DFT results

Calculations on Al₂AsSb [No. 160] with PBEsol yield a unit cell volume (hexagonal axes) of 625.2 Å³ and a number of formula units Z of 6.
Calculations on BiIn₂Br [No. 44] with PET-OMat-S (machine-learned potential) (remark: doubtful: it relaxed to a cell whose proportions differ from the given one's by over 8%) yield a unit cell volume (Z = 2) of 259.4 Å³.
With rSCAN, we obtain for rock-salt ScP [Fm-3m] a unit cell volume of 149.9 Å³, a number of atoms in the cell of 8 and a volume per atom of 18.73 Å³.
Calculations on CsInNpSe3 [P21/m] with r²SCAN+rVV10 yield a unit cell volume (Z = 2) of 410.4 Å³.
With r2SCAN, we obtain for Nb₂Ta₂MgLi₂O₈ [No. 10] a unit cell volume (Z = 1) of 153.3 Å³.
Calculations on CaInGa2 [Cmcm] with SevenNet-0 (machine-learned potential) yield a unit cell volume (Z = 4) of 367.6 Å³.
With SevenNet-l3i5 (machine-learned potential), we obtain for NiP₃ (nickel triphosphide) [No. 204] a unit cell volume (Z = 8) of 478.4 Å³.
With r²SCAN+U, we obtain for LiSr15Cu8Ir8O48 [P1] a unit cell volume (Z = 1) of 980.0 Å³.